Computed values

crystal & space group & theory & V/N [Å^3/atom] \\
\hline
EuZn2 & #74 & r²SCAN & 21.6 \\